First-principles data

compound	symmetry	method	remark	net moment [μB per formula unit]
PdCrCl6	P2/c	r2SCAN+U	the magnetic order is undecided	0.00
Ti3Pt2Zn	Pmma	DFT (r2SCAN)	-	0.00
GdSc22CrTe12Se24	Pm	r2SCAN+rVV10	the magnetic order is undecided	4.00
Ruddlesden–Popper Sr3Zr2O7	Cmc2_1	DFT (r2SCAN)	-	0.00
lead chloride (PbCl2)	Fm-3m	DFT (r2SCAN)	-	0.00
KCu3F8	C2/m	DFT (r2SCAN)	-	0.00
NbCr2Se6	C2/m	r2SCAN+rVV10	-	5.27
ScTi8N9	I4/mmm	DFT (r2SCAN)	-	0.00
Rb3Y(BO3)2	Pnnm	r2SCAN+rVV10	-	0.00
Mn3Sb	P63/mmc	DFT (r2SCAN)	-	0.00
Ag2InGaTe4	I-4	r2SCAN+rVV10	-	0.00
ThBeSi	P-6m2	r2SCAN+rVV10	-	0.00
Mn2Mo2O7	Fdd2	DFT (r2SCAN)	another spin order may be lower	8.00
PtVTe3S	P3m1	HSE06+D3(BJ)	another spin order may be lower	1.87
YCo4P3	P4/mmm	DFT (PBE)	-	0.00
LaRhTe	F-43m	r2SCAN+rVV10	-	0.00
CaMgPb	Pnma	r2SCAN+rVV10	-	0.00
BaNiGa3	I4mm	DFT (r2SCAN)	-	0.00
TiTaCoAl5	P4/mmm	hybrid DFT (HSE06)	not the ground state	3.44
bismuth oxyfluoride (BiOF)	P1	hybrid DFT (HSE06)	-	0.00
BiMnO(PO4)	P2_1/c	r2SCAN+U	-	0.00
Co3Cu4Pt	P3m1	PW91	another spin order may be lower	4.81
KNaCl2	P4/mmm	r2SCAN+rVV10	-	0.00
CrRu3Al2	Cmmm	DFT (PBEsol)	-	0.70
LiBSe2	I-42d	r2SCAN+rVV10	-	0.00
MgSn(OH)6	R3	r2SCAN+U+rVV10	-	0.00
CaMnSiCO6	R3	HLE17	another spin order may be lower	5.00
CrCo2PdN	P4/mmm	DFT (LDA)	another spin order may be lower	2.73
LiCuZnGeS4	I-4	DFT (r2SCAN)	-	0.00
K2Ca3Br8	C2/m	r2SCAN+rVV10	-	0.00
inverse Heusler Mn2NiSi	-	DFT (PBE)	not the ground state	3.81
pyroxene-type BiGaO3	-	DFT (PBE)	-	0.00